According to r2SCAN+rVV10, BaIn2Te4 (Cccm) (at 600 K) has a frequency below which phonons contribute 50% of κL of 26 1/cm and a frequency below which phonons contribute 90% of κL of 72 1/cm.
According to r2SCAN+U, orthorhombic NiCoGeO4 (Imma) (T = 600 K) has a frequency below which phonons contribute 50% of κL of 84 1/cm and a frequency below which phonons contribute 90% of κL of 186 1/cm.
According to DFT-r2SCAN, monoclinic Ca3Hf2ZrN6 (C2/m) (T = 600 K) has a frequency below which phonons contribute 50% of κL of 84 1/cm and a frequency below which phonons contribute 90% of κL of 316 1/cm.
At the DFT-r2SCAN level, hexagonal LaTeF (P63/mmc) (T = 600 K) shows a frequency below which phonons contribute 50% of κL of 64 1/cm and a frequency below which phonons contribute 90% of κL of 115 1/cm.
At the DFT-r2SCAN level, orthorhombic ordered Cd0.5Zn0.5O (Pmn21) (T = 300 K) shows a frequency below which phonons contribute 50% of κL of 53 1/cm and a frequency below which phonons contribute 90% of κL of 145 1/cm.
At the DFT-r2SCAN level, cubic calcium scandate (Fd-3m) (T = 600 K) shows a frequency below which phonons contribute 50% of κL of 87 1/cm and a frequency below which phonons contribute 90% of κL of 244 1/cm.
At the DFT-r2SCAN level, orthorhombic ordered In0.5Al0.5N (Pna21) (T = 300 K) shows a frequency below which phonons contribute 50% of κL of 68 1/cm and a frequency below which phonons contribute 90% of κL of 116 1/cm.
According to r2SCAN+U, monoclinic MnCr(PO4)2 (P21/m) (T = 600 K) has a frequency below which phonons contribute 50% of κL of 70 1/cm and a frequency below which phonons contribute 90% of κL of 185 1/cm.
At the DFT-r2SCAN level, BaSi(BO3)2 (R-3) (at 600 K) shows a frequency below which phonons contribute 50% of κL of 142 1/cm and a frequency below which phonons contribute 90% of κL of 526 1/cm.
At the DFT-r2SCAN level, monoclinic MgAl2TeO6 (C2/c) (T = 600 K) shows a frequency below which phonons contribute 50% of κL of 69 1/cm and a frequency below which phonons contribute 90% of κL of 269 1/cm.
According to r2SCAN+U, triclinic CrV(PO4)2F2 (P-1) (T = 300 K) has a frequency below which phonons contribute 50% of κL of 85 1/cm and a frequency below which phonons contribute 90% of κL of 285 1/cm.
According to r2SCAN+rVV10, Ag2ZnSnTe3S (Cm) (at 300 K) has a frequency below which phonons contribute 50% of κL of 23 1/cm and a frequency below which phonons contribute 90% of κL of 70 1/cm.
According to DFT-r2SCAN, Sr2Hf7O16 (R-3) (at 300 K) has a frequency below which phonons contribute 50% of κL of 56 1/cm and a frequency below which phonons contribute 90% of κL of 145 1/cm.
According to DFT-r2SCAN, trigonal SrZn2As2 (P-3m1) (T = 300 K) has a frequency below which phonons contribute 50% of κL of 51 1/cm and a frequency below which phonons contribute 90% of κL of 120 1/cm.
According to r2SCAN+U, trigonal SrMnSeO6 (P312) (T = 600 K) has a frequency below which phonons contribute 50% of κL of 88 1/cm and a frequency below which phonons contribute 90% of κL of 348 1/cm.
According to r2SCAN+U, rhombohedral Ca2NiTiO6 (R-3) (T = 300 K) has a frequency below which phonons contribute 50% of κL of 177 1/cm and a frequency below which phonons contribute 90% of κL of 383 1/cm.